DFT results

When Pd2MnSn in Fm-3m is calculated with r2SCAN, the mean linear thermal expansion at 300 K is 16.0 ppm/K, the mean linear thermal expansion from 300 to 1000 K is 16.4 ppm/K, the fully quasi harmonic thermal expansion at 300 K is 18.1 ppm/K, the electrons part of thermal expansion is 0.1 ppm/K, the mean Gruneisen parameter at 300 K is 2.66 and the thermal pressure at 300 K is 6.6 MPa/K.